Calculated properties

When Li4CuCo5O12 (C2/m) is calculated with r²SCAN+U, the electron band mass is 22.00 m_e.
When YIr6Si4 (P-6m2) is calculated with r²SCAN, the shear modulus of elasticity is 116 GPa, the Young's modulus E is 303 GPa, the ν is 0.31, the volumetric mass density is 13.9 g/cm³, the modulus of hydrostatic compression is 260 GPa and the universal anisotropy factor AU is 0.03.
We ran BEEF-vdW on Si at the Au position (Si_Au) in β-Ti3Au (Pm-3n) (substituted fraction x = 1/8) and found that its DOS near EF (about ±0.4 eV) is 1.168 states/eV per atom.
When LiLaOTe (P4/nmm) is calculated with r²SCAN shifted to the HSE06 gap, the ordinary index no at 589 nm (E ⊥ c) is 2.57 and the refractive index for 589 nm light polarised parallel to the c-axis is 2.48.
We ran r²SCAN on TiVGaC (P-6m2) and found that its plasma frequency ωp is 2.93 eV, its √⟨v_F²⟩ is 2.95 ×10⁵ m/s, its ρ0 × λ is 19.6 ×10⁻¹⁶ Ω m², its minimum unscreened plasma frequency is 2.29 eV, its largest principal plasma frequency is 3.21 eV and its product of bulk resistivity and mean free path (ρ0λ) along the optimal axis is 17.9 ×10⁻¹⁶ Ω m².
When Cs2PO3F (caesium monofluorophosphate) (Pnma) is calculated with r²SCAN, the energy separation ΔE to the next valence band is 0.00 eV.
We ran r²SCAN+rVV10 with HSE06 band edges on a K vacancy (V_K) in K2AgSbS4 (Pnn2) (Wyckoff site 2b, x = 0, y = 0.5, z = 0.34) (remark: further charges may be stable) and found that its zero-phonon line for electron capture in charge state 0 is 1.95 eV, its relaxation energy for electron capture in charge state 0 is 0.43 eV, its average phonon energy for electron capture in charge state 0 is 28 meV, its lower bound on the Huang–Rhys factor S for electron capture in charge state 0 is 15.5, its classical ΔEb for nonradiative electron capture at charge 0 is 1.34 eV and its PL band maximum ħω_max for radiative capture of a CBM electron in charge state 0 is 1.52 eV.
When calcium metagermanate perovskite (Pnma) is calculated with r²SCAN, the bulk modulus K is 199 GPa. When it is measured, the bulk modulus is 194 GPa (GdFeO3-type perovskite, isothermal, from high-pressure compression).
We ran r²SCAN+rVV10 on a (011) slab of LiBiSnTe3 (Imm2) and found that its surface energy is 0.4 J m-2.
We ran r²SCAN+rVV10 on AgBeCl3 (P21/c) and found that its electron DOS mass mde is 0.49 m_e, its effective density of states at the conduction band edge at room temperature is 8.6e+18 cm⁻³, its energy separation to the next conduction band is 0.68 eV, its valence-band hole effective mass is 12 m_e, its mh* (DOS) is 11 m_e and its hole effective density of states (Nv) at room temperature is 9.3e+20 cm⁻³.
When K2Se(110) (Fm-3m) grown on AlP(110) (F-43m) is calculated with r²SCAN+rVV10, the ideal work of separation (W_sep) is 0.77 J m-2, the shortest nearest-neighbor distance across the interface is 2.42 angstrom and the interface dipole is -2.54 eV.
We ran r²SCAN on BaCa2Mg (P4mm) and found that its average volume per atom is 43 Å3/atom.
When the Mg 2p level in orthorhombic magnesium silicon nitride (Pna2_1) (reference: magnesium, in space group 194) is calculated with r²SCAN, the EB measured from E_VBM is 48.16 eV, the core-level ΔEb is -1.34 eV, the initial-state contribution to the binding energy shift is -3.14 eV and the final-state contribution to the core-level shift is 1.81 eV.
When the (0001) surface of Ta6C3N (R3) (ending in half a plane of C over 3 Ta, C and C) is calculated with r²SCAN, the work function is 5.0 eV.
We ran r²SCAN on a (031) slab of SiC (carborundum) (Pnma) and found that its surface energy is 2.5 J m-2. In experiments on SiC (hexagonal, P63mc), the mean surface energy is 3 J/m².
We ran HSE06 on chalcopyrite silver indium ditelluride and found that its calculated energy band gap is 1.0 eV. When it is measured, the band gap is 0.95 eV (300 K, thermal gap).
We ran r²SCAN on Ti4ZnAlN2 (P-6m2) and found that its reflectance at 450 nm is 51 %, its reflectance at 550 nm is 48 %, its reflectance at 633 nm is 49 % and its reflectance at 650 nm is 48 %.
We ran r²SCAN on Sc2HfNiIr2Al3 (Amm2) and found that its reflectance at 450 nm is 56 %, its reflectance at 550 nm is 52 %, its reflectance at 633 nm is 51 % and its reflectance at 650 nm is 52 %.
We ran PBEsol on Ti2AlN (R-3m) and found that its DOS near EF (about ±0.2 eV) is 0.460 states/eV per atom, its mean carrier speed at the Fermi energy is 3.276 10⁵ m/s, its isotropically averaged Drude plasma energy is 3.574 eV, its basal-plane Drude plasma energy ħω_p is 3.506 eV, its c-axis Drude plasma frequency is 3.706 eV and its orientation-averaged ρλ product is 15.61 10⁻¹⁶ Ω m².
When a neutral Ir vacancy (V_Ir) in Ca2MnIr3Ge4 (P-4m2) (Wyckoff position 2g (0, 0.5, 0.63), Ir-rich limit) is calculated with r²SCAN, the unrelaxed defect formation energy is 1.52 eV and the net magnetic moment change Δμ is 0.0 μ_B.
When KLiCoO3 (Cmcm) is calculated with r²SCAN + SOC, the magnetocrystalline anisotropy constant is 0.24 MJ/m³ and the magnetic anisotropy energy (MAE) is 0.10 meV per magnetic atom.
We ran r²SCAN with HSE06 band edges on Li at the Mg position (Li_Mg) in Mg2HgS3 (Fdd2) (16b site (0.0, 0.17, 0.5), under growth conditions most favorable to the defect) and found that its energy of defect formation with the Fermi level at the gap centre is 0.37 eV.
When a sheet of PtPdSe4 (C2/m) (2 layers) is calculated with LDA, the cleaving energy is 0.6 J m-2.
When Fm-3m Al(111) on Pm-3m ThRh3(111) is calculated with r²SCAN+rVV10, the ideal work of separation (W_sep) is 3.66 J m-2, the shortest nearest-neighbor distance across the interface is 2.35 angstrom and the ΔΦ (Al relative to ThRh3) is 0.128 eV.